Calculated properties

## GaNiPdZr [F-43m]
HSEsol results
cell volume V (Z = 4): 238.2 Å³
volume per atom: 14.89 Å³

## calcite-type MgCO3
r2SCAN results
cell volume V (hexagonal axes): 278.4 Å³
number of atoms in the cell: 30

## Li4HI5 [Cm]
r²SCAN+rVV10 results
cell volume V (20 atoms): 623.6 Å³
volume per atom: 31.18 Å³

## WMo3S8 [Imm2]
PET-OMAD-S+D3(BJ) (machine-learned potential) results
cell volume V: 392.1 Å³
number of formula units Z: 2
volume per atom: 16.34 Å³